Formula & Symmetry & System & Theory & Result & lab value \\
\hline
Lu & P63/mmc & +1% biaxial strain in the (0001) plane & PBEsol & unit-cell parameter a 3.480 Å; lattice parameter c 5.328 Å; ρ 10.40 g/cc; average nearest-neighbor distance 3.337 Å; shortest Lu–neighbor distance in the first coordination shell 3.337 Å; largest Lu–ligand distance in the first coordination shell 3.480 Å & unstrained Lu (P63/mmc): a = 3.505, c = 5.549 Å; unstrained Lu (hcp, P63/mmc): density = 9.84 g/cm³ \\
FeZn$_3$O$_4$ & #31 & - & PBE+U & unit-cell parameter a 6.701 Å; unit cell dimension b 5.689 Å; lattice parameter c 5.298 Å & - \\
rutile tin dioxide & #136 & biaxial ε$_∥$ = -2%, (001) plane & PBEsol & unit-cell parameter a 4.675 Å; lattice parameter c 3.263 Å; ρ 7.018 g/cc; average nearest-neighbor distance 2.028 Å; shortest O–neighbor distance in the first coordination shell 2.028 Å; largest O–ligand distance in the first coordination shell 2.072 Å & unstrained SnO2 (P42/mnm): density = 7 g/cm³ (288 to 298 K); unstrained SnO2 (rutile, P42/mnm): a = 4.737, c = 3.186 Å (low temperature) \\
ordered Cd$_{0.5}$Zn$_{0.5}$Se & #115 & ε_[001] = -2%, uniaxial & PBEsol & unit-cell parameter a 4.156 Å; lattice parameter c 5.797 Å; ρ 5.567 g/cc; average nearest-neighbor distance 2.496 Å; shortest Zn–neighbor distance in the first coordination shell 2.457 Å; largest Zn–ligand distance in the first coordination shell 2.457 Å & - \\